Calculated properties

Calculations on a neutral Ti interstitial in Ti2ZnO (P21/m) (32-atom cell) with r²SCAN+D3(BJ)-ATM yield a density of states within about 0.4 eV of the Fermi level of 0.584 states/eV per atom. Calculations on B₂BaS₄ (Cc) with DFT (r2SCAN) yield a largest shear thickness coupling k2 of 9.3 %, a largest clamped film e31f of 0.47 C/m² and a largest harvesting figure of 2.8 GPa. Calculations on Mg₅S₃SeTe (Imm2) (applied [100]–[010] shear of +2.25%) with DFT (r2SCAN) yield a lowest optical phonon at the zone centre (negative if imaginary) of 50.30 cm⁻¹, a mean electronic relative permittivity of 4.171 and a long-wavelength refractive index (mean over directions) of 2.042. With DFT (r2SCAN), we obtain for CaGeNi (C2/m) a reflectance (450 nm) of 39 %, a reflectance (550 nm) of 45 %, a reflectance (633 nm) of 53 % and a reflectance (650 nm) of 55 %. With revPBE+D3, we obtain for Bi2MoO6 (P21/c) (remark: D3 may have made this false; of the electrons alone, at long wavelengths) a refractive index of 2.37 and a birefringence of 0.0437. Calculations on Br₆PRb (C2/m) (biaxially strained by +1.5% in the (001) plane) with DFT (PBEsol) yield a volume of 34 Å³/atom. With DFT (r2SCAN), we obtain for AuC₄Sc₆ (Cmcm) a nearest neighbours (Sc–C) of 2.17 Å and a nearest neighbours (Sc–Au) of 2.77 Å. Calculations on C₉H₁₆B₁₀O (P1̄) with r²SCAN+rVV10 yield a volume of 9 Å³/atom. With rVV10, we obtain for ZrTaSnS6 (P3m1) (at 1 GPa) a lowest optical phonon at the zone centre (negative if imaginary) of 26.92 cm⁻¹. With MACE-MPA-0 (machine-learned potential), we obtain for AlCu₂Ti (P4/nmm) a lowest optical phonon at the zone centre (negative if imaginary) of 83.36 cm⁻¹. With DFT (r2SCAN), we obtain for BaInSn (P3m1) an electrons per atom (filled shells, Ba 5p) of 6.0, a band centre from the Fermi level (filled shells, Ba 5p) of -14.06 eV, an electrons per atom (filled shells, In 5s) of 1.3, a band centre from the Fermi level (filled shells, In 5s) of -5.75 eV, an electrons per atom (filled shells, In 5p) of 2.5 and a band centre from the Fermi level (filled shells, In 5p) of -2.46 eV. With DFT (r2SCAN), we obtain for MgTi₂ (I4/mmm) a states at the Fermi level per eV per atom of its element (Ti 3d) of 0.59.